First-principles data

Crystal & Space group & System & Functional & Result \\
\hline
monoclinic Ag4 Bi1 F7 & C2/m, monoclinic & - & r²SCAN+rVV10 shifted to the HSE06 gap & static index of refraction (electronic only) 1.87; high-frequency dielectric constant 3.48; index of refraction n for 589 nm light 1.92; double refraction at long wavelengths 0.068; birefringence Δn at 589 nm 0.078; direct absorption onset at α = 1 μm⁻¹ 3.18 eV \\
CaFI/WTeS heterobilayer & - & - & r²SCAN+rVV10 & E$_{b}$ 12.9 meV/Å^2; d$_{interlayer}$ 3.56 Å; interface dipole Δ -0.106 eV \\
FeTi3TaO10 & C2/m & - & r²SCAN+U & net spin moment 0.0 μB per atom \\
monoclinic Cr1 Cu1 F6 K1 & P2$_{1}$/c, monoclinic & - & HSE06 hybrid DFT & theoretical band gap 4.1 eV \\
orthorhombic Pd1 Pt1 W1 & Cmcm, orthorhombic & (100) plane strained biaxially by +3.6% & EAM (force field) & wavenumber of the lowest-lying optical phonon at the Brillouin zone centre (negative if imaginary) 34.29 cm⁻¹ \\
monoclinic Ba1 Br8 Ge1 Sn2 & P2/m, monoclinic & - & r²SCAN+rVV10 & average electron effective mass 0.70 m_e \\
monoclinic Cd1 Cl4 Cs1 K1 & P2$_{1}$/m, monoclinic & - & r²SCAN+rVV10 & electric field gradient V$_{zz}$ at Cs -4.17 ×10²¹ V/m²; η$_{Q}$(Cs) 0.29; Cs quadrupolar coupling constant C$_{Q}$ (absolute value) 0.346 MHz; frequency of the uppermost Cs NQR line 0.074 MHz; electric field gradient V$_{zz}$ at K -1.04 ×10²¹ V/m²; η$_{Q}$(K) 0.69 \\
tetragonal Cl7 Cs3 W1 & P4/mbm, tetragonal & - & HSE06 hybrid DFT & theoretical E$_{g}$ (direct) 1.40 eV \\
tetragonal La1 O1 Sn1 Te2 & P4/nmm, tetragonal & - & r²SCAN+rVV10 & electric field gradient V$_{zz}$ at La 10.1 ×10²¹ V/m²; η$_{Q}$(La) 0.00; La quadrupolar coupling constant C$_{Q}$ (absolute value) 50.3 MHz; frequency of the uppermost La NQR line 10.8 MHz; electric field gradient V$_{zz}$ at Sn -9.31 ×10²¹ V/m²; η$_{Q}$(Sn) 0.00 \\
Al$_{0.5}$In$_{0.5}$P/AlAs$_{0.6875}$P$_{0.1875}$Sb$_{0.125}$ heterostructure on a (110) GaAs substrate & - & - & HSE06 with spin–orbit coupling & valence band step from AlAs0.6875P0.1875Sb0.125 to Al0.5In0.5P -0.425 eV; theoretical energy gap of Al0.5In0.5P 2.168 eV; theoretical energy gap of AlAs$_{0.6875}$P$_{0.1875}$Sb$_{0.125}$ 1.666 eV \\
Zr9CoPd8CuPb9 & I-4m2 & - & r2SCAN meta-GGA & volumetric mass density 10.09 g/cc; atomisation energy per atom 4.73 eV/atom; density of states at the Fermi level 0.199 per eV per atom \\
monoclinic C$_{18}$H$_{15}$IO & P2$_{1}$, monoclinic & - & r²SCAN+rVV10 & d$_{NN}$(C–H) 1.08 Å; nearest-neighbour spacing d(C–C) 1.21 Å; d$_{NN}$(C–O) 1.43 Å; d$_{NN}$(C–I) 2.15 Å \\
rhombohedral Bi2 Ca1 O6 Sr1 & R3, rhombohedral & (10$\bar{1}$0) plane strained biaxially by -2.25% & r2SCAN meta-GGA & wavenumber of the lowest-lying optical phonon at the Brillouin zone centre (negative if imaginary) 82.69 cm⁻¹; mean high-frequency relative permittivity 4.592; orientationally averaged refractive index in the long-wavelength limit 2.143 \\
Y3Pd3Al8 & Immm & - & r2SCAN meta-GGA & real relative permittivity (n² − k²) at 633 nm -5.5; optical dielectric constant (imaginary part, 633 nm) 22 \\
monoclinic In2 La2 Sc1 & C2/m, monoclinic & - & r2SCAN meta-GGA & site-resolved magnetic moment (Sc) -0.05 Bohr magnetons \\
tetragonal Co1 Cr4 Mg1 O8 & I$\bar{4}$m2, tetragonal & T = 600 K & r²SCAN+U & frequency below which phonons contribute 50% of κ$_{L}$ in 100 nm grains 110 cm⁻¹; frequency below which phonons contribute 90% of κ$_{L}$ in 100 nm grains 268 cm⁻¹ \\